Within DFT-PBEsol, tetragonal Be2BaPAs [#107] is found to have a volume of the unit cell (10 atoms) of 182.7 Å³.
rhombohedral B5P2AsSb2 [#160] was studied in DFT-r2SCAN, where its volume of the unit cell (hexagonal axes, Z = 3) equals 438.9 Å³.
Within DFT-r2SCAN, tetragonal WZnCa2N4 [#82] is found to have a volume of the unit cell of 239.7 Å³ and a number of atoms in the cell of 16.
monoclinic TaYbO4 [#13] was studied in DFT-r2SCAN, where its volume of the unit cell equals 142.7 Å³ and its number of atoms in the cell equals 12.
monoclinic VAgTeO5 [#14] was studied in DFT-r2SCAN, where its volume of the unit cell equals 445.1 Å³ and its number of atoms in the cell equals 32.
trigonal Sc9K2Te10 [#164] was studied in r2SCAN+rVV10, where its volume of the unit cell (Z = 1) equals 587.4 Å³.
Within DFT-r2SCAN, rhombohedral CuAuF6 [#148] is found to have a volume of the unit cell (hexagonal axes, Z = 3) of 330.5 Å³ and a volume per atom of 13.77 Å³.
Within MACE-MPA-0 (machine-learned potential), rhombohedral In2Te [#166] is found to have a volume of the unit cell (hexagonal axes) of 592.4 Å³ and a number of atoms in the cell of 18.
Within DFT-r2SCAN, monoclinic WCdBa2O6 [#12] is found to have a volume of the unit cell of 292.2 Å³, a number of formula units Z of 2 and a volume per atom of 14.61 Å³.
Within PET-OMAD-S (machine-learned potential), tetragonal Zr2CN [#123] is found to have a volume of the unit cell of 48.92 Å³ and a number of formula units Z of 1.
tetragonal TaTiBa2O6 [#123] was studied in AM05, where its volume of the unit cell equals 131.4 Å³ and its number of formula units Z equals 1.
cubic CdMgGe [#216] was studied in HISS, where its volume of the unit cell equals 262.1 Å³, its number of formula units Z equals 4 and its volume per atom equals 21.84 Å³.
zinc-blende BiGa was studied in DFT-PBEsol, where its volume of the unit cell (Z = 4) equals 254.0 Å³.
orthorhombic Pd4Te [#43] was studied in DFT-r2SCAN, where its volume of the unit cell equals 662.7 Å³ and its number of atoms in the cell equals 40.
CaCu2Si2 [I4/mmm] was studied in DFT-r2SCAN, where its volume of the unit cell (10 atoms) equals 160.6 Å³.
Within DFT-PBEsol, rhombohedral RhLuH6 [#166] is found to have a volume of the unit cell (hexagonal axes) of 181.8 Å³ and a number of formula units Z of 3.
Within MACE-MPA-0 (machine-learned potential), NaMgBO3 [C2/c] is found to have a volume of the unit cell (Z = 4) of 249.2 Å³ and a volume per atom of 10.38 Å³.
orthorhombic AuPt5Ca6 [#71] was studied in DFT-r2SCAN, where its volume of the unit cell (24 atoms) equals 509.8 Å³ and its volume per atom equals 21.24 Å³.
orthorhombic CuPt4Sb3 [#55] was studied in r2SCAN+rVV10, where its volume of the unit cell (Z = 2) equals 292.5 Å³.
Within DFT-r2SCAN, SnGe2Se3 [P4/mmm] is found to have a volume of the unit cell (12 atoms) of 287.7 Å³.
Within PET-OMAD-S (machine-learned potential), cubic ZnAg3 [#221] is found to have a volume of the unit cell (4 atoms) of 63.53 Å³.
Within DFT-r2SCAN, PbCu3O6 [Cmmm] is found to have a volume of the unit cell (Z = 2) of 217.0 Å³ and a volume per atom of 10.85 Å³.
rhombohedral Au3Na2KP2 [#166] was studied in r2SCANh, where its volume of the unit cell (hexagonal axes) equals 555.4 Å³, its number of formula units Z equals 3 and its volume per atom equals 23.14 Å³.
Ta6IrPd [I4/mmm] was studied in PET-OMat-S (machine-learned potential), where its volume of the unit cell equals 277.7 Å³ and its number of formula units Z equals 2.